Calculated properties

| compound | space group | system | method | remark | result |
|---|---|---|---|---|---|
| Sr2LaNbO6 | P21/c | electrons | r2SCAN with spin–orbit coupling | - | 900 K Seebeck coefficient when doped to 1e+18 carriers per cubic centimeter -751 μV K⁻¹; 900 K Seebeck coefficient when doped to 1e+19 carriers per cubic centimeter -553 μV K⁻¹; 900 K Seebeck coefficient when doped to 1e+20 carriers per cubic centimeter -359 μV K⁻¹; 900 K Seebeck coefficient when doped to 1e+21 carriers per cubic centimeter -180 μV K⁻¹ |
| TmMoO4Cl | C2/m | conduction electrons | HSE06 | - | 900 K Seebeck coefficient when doped to 1e+18 carriers per cubic centimeter -682 μV K⁻¹; 900 K Seebeck coefficient when doped to 1e+19 carriers per cubic centimeter -484 μV K⁻¹; 900 K Seebeck coefficient when doped to 1e+20 carriers per cubic centimeter -289 μV K⁻¹; 900 K Seebeck coefficient when doped to 1e+21 carriers per cubic centimeter -117 μV K⁻¹ |
| scheelite-type YTaO4 | - | positive charge carriers (holes) | r2SCAN with spin–orbit coupling | - | 900 K Seebeck coefficient when doped to 1e+18 carriers per cubic centimeter 844 μV K⁻¹; 900 K Seebeck coefficient when doped to 1e+19 carriers per cubic centimeter 646 μV K⁻¹; 900 K Seebeck coefficient when doped to 1e+20 carriers per cubic centimeter 448 μV K⁻¹; 900 K Seebeck coefficient when doped to 1e+21 carriers per cubic centimeter 250 μV K⁻¹ |
| Au3NbTe4 (gold niobium telluride) | P-43m | conduction electrons | r2SCAN with spin–orbit coupling | The undoped crystal's own electrons and holes change the coefficient by 10 μV/K or more up to 10¹⁸ per cm³ at 900 K, and the second set's often at heavier doping and lower temperature too. Those values hang on the gap, and on giving electrons and holes the same relaxation time. r2SCAN usually makes a gap too narrow. HSE06 gives these bands a gap of 1.46 eV | 900 K Seebeck coefficient when doped to 1e+18 carriers per cubic centimeter -335 μV K⁻¹; 900 K Seebeck coefficient when doped to 1e+19 carriers per cubic centimeter -601 μV K⁻¹; 900 K Seebeck coefficient when doped to 1e+20 carriers per cubic centimeter -411 μV K⁻¹; 900 K Seebeck coefficient when doped to 1e+21 carriers per cubic centimeter -213 μV K⁻¹ |
| B8O | Cm | conduction electrons | r2SCAN with spin–orbit coupling | - | 900 K Seebeck coefficient when doped to 1e+18 carriers per cubic centimeter -732 μV K⁻¹; 900 K Seebeck coefficient when doped to 1e+19 carriers per cubic centimeter -534 μV K⁻¹; 900 K Seebeck coefficient when doped to 1e+20 carriers per cubic centimeter -337 μV K⁻¹; 900 K Seebeck coefficient when doped to 1e+21 carriers per cubic centimeter -149 μV K⁻¹ |
| Au3GeP7 | P21/m | positive charge carriers (holes) | r2SCAN with spin–orbit coupling | The undoped crystal's own electrons and holes change the coefficient by 10 μV/K or more up to 10²⁰ per cm³ at 300 K, up to 10²¹ at 600 K and up to 10²¹ at 900 K, and the second set's often at heavier doping and lower temperature too. Those values hang on the overlap, and on giving electrons and holes the same relaxation time. r2SCAN can close a real gap. HSE06 gives these bands no gap | 900 K Seebeck coefficient when doped to 1e+18 carriers per cubic centimeter 4 μV K⁻¹; 900 K Seebeck coefficient when doped to 1e+19 carriers per cubic centimeter 5 μV K⁻¹; 900 K Seebeck coefficient when doped to 1e+20 carriers per cubic centimeter 15 μV K⁻¹; 900 K Seebeck coefficient when doped to 1e+21 carriers per cubic centimeter 52 μV K⁻¹ |
| KH3PO3F | P21/c | conduction electrons | r2SCAN with spin–orbit coupling | - | 900 K Seebeck coefficient when doped to 1e+18 carriers per cubic centimeter -754 μV K⁻¹; 900 K Seebeck coefficient when doped to 1e+19 carriers per cubic centimeter -556 μV K⁻¹; 900 K Seebeck coefficient when doped to 1e+20 carriers per cubic centimeter -357 μV K⁻¹; 900 K Seebeck coefficient when doped to 1e+21 carriers per cubic centimeter -156 μV K⁻¹ |
| monticellite (CaMgSiO4) | - | conduction electrons | HSE06 with spin–orbit coupling | - | 900 K Seebeck coefficient when doped to 1e+18 carriers per cubic centimeter -537 μV K⁻¹; 900 K Seebeck coefficient when doped to 1e+19 carriers per cubic centimeter -340 μV K⁻¹; 900 K Seebeck coefficient when doped to 1e+20 carriers per cubic centimeter -158 μV K⁻¹ |